Calculations on Nb₆AlGa [Pm3̄, no. 200] with HISS yield a unit cell volume of 136.2 Å³, a number of formula units Z of 1 and a volume per atom of 17.03 Å³.
With PET-MAD-S 1.6 (machine-learned potential), we obtain for Na₄BrF₃ [Pm3̄m, no. 221] a unit cell volume (Z = 1) of 134.3 Å³.
With B3LYP, we obtain for rock-salt RbF [Fm3̄m, no. 225] a unit cell volume (8 atoms) of 188.7 Å³.
With r²SCAN+SOC, we obtain for ZnSc2Au [Fm-3m] a unit cell volume of 301.7 Å³ and a number of formula units Z of 4.
With DFT (r2SCAN), we obtain for ZrPdSi3 [P2/m] a unit cell volume (10 atoms) of 165.2 Å³ and a volume per atom of 16.52 Å³.
With DFT (r2SCAN), we obtain for PtAl3 [Pnma] a unit cell volume (16 atoms) of 260.6 Å³.
Calculations on PbZrO₃ [Amm2, no. 38] with DFT (LDA) yield a unit cell volume of 140.8 Å³ and a number of formula units Z of 2.
With DFT (r2SCAN), we obtain for layered hexagonal MgMoN₂ a unit cell volume (8 atoms) of 77.16 Å³.
With DFT (r2SCAN), we obtain for K₅Na(IO₃)₆ [P1, no. 1] a unit cell volume of 525.3 Å³ and a number of formula units Z of 1.
With DFT (PBEsol), we obtain for La₂CdZnSbPO₂ [I2₁2₁2₁, no. 24] a unit cell volume (Z = 4) of 640.5 Å³.
Calculations on Zn₃Hg₂Se₂Te₃ [Imm2, no. 44] with Stillinger-Weber (force field) yield a unit cell volume of 558.3 Å³, a number of formula units Z of 2 and a volume per atom of 27.91 Å³.
With r²SCAN+D4, we obtain for Ba₂MgInAu₄Zn₄ [C2/m, no. 12] a unit cell volume of 540.4 Å³ and a number of atoms in the cell of 24.